We ran r²SCAN+rVV10 on tungsten(IV) selenide in P-6m2 (600 K) and found that its lattice thermal conductivity is 19 W/(m K), its isotopically pure lattice thermal conductivity is 19 W/(m K), its lattice thermal conductivity in 100 nm grains is 10 W/(m K), its lattice thermal diffusivity is 9.6 mm²/s, its isochoric heat capacity is 1.95 MJ/(m³ K) and its heat capacity weighted anharmonic linewidth percent of frequency is 0.49. When Y4MgRuZn2 in R-3m is calculated with DFT (r2SCAN), the field gradient Vzz (Mg) is -0.69 ×10²¹ V/m², the field gradient's asymmetry (Mg) is 0.00, the quadrupole coupling size (Mg) is 3.33 MHz, the highest NQR line (Mg) is 0.998 MHz, the field gradient Vzz (Ru) is 5.24 ×10²¹ V/m² and the field gradient's asymmetry (Ru) is 0.00. When RbCdTiCl6 in Cc is calculated with r²SCAN+U+rVV10, the electron mass (along b) is 8.8 m_e and the electron mass (along a) is 20 m_e. When CrSeS in P3m1 is calculated with rev-vdW-DF2, the magnetic moment is 0.71 μB per atom. We ran r²SCAN+U on CsK2PuCl6 in R3 and found that its field gradient Vzz (Cs) is 3.78 ×10²¹ V/m², its field gradient's asymmetry (Cs) is 0.16, its quadrupole coupling size (Cs) is 0.314 MHz and its highest NQR line (Cs) is 0.067 MHz. When Fe3Ge2O8 in P2_1/c is calculated with r²SCAN+U, the vibrational free energy (50 K) is 71 meV/atom, the vibrational free energy (100 K) is 70 meV/atom, the vibrational free energy (200 K) is 63 meV/atom, the vibrational free energy (298 K) is 48 meV/atom, the vibrational free energy (600 K) is -32 meV/atom and the vibrational free energy (1000 K) is -192 meV/atom. When BaPdZn2Al in Imm2 (2 GPa) is calculated with DFT (PBEsol), the lowest optical phonon at the zone centre (negative if imaginary) is 36.81 cm⁻¹. We ran DFT (r2SCAN) on the 121Sb Mössbauer spectrum of Rh4Cu3Sb in I4/mmm and found that its isomer shift against InSb (Sb) is 3.22 mm/s, its quadrupole coupling (Sb) is -0.83 mm/s, its field gradient Vzz (Sb) is 1.89 ×10²¹ V/m² and its field gradient's asymmetry (Sb) is 0.00.